cubic spinel zinc thioaluminate
functional: r2SCAN with the gap of HSE06, with independent particles
highest principal refractive index at 450 nm: 2.56